Computed values

| compound | space group | functional | average Bader volume of Ca [Å³] | average Bader volume of Pt [Å³] | average Bader volume of P [Å³] |
|---|---|---|---|---|---|
| CaPt4P2 | P42/mnm | r2SCAN | 12.1 | 18.3 | 13.9 |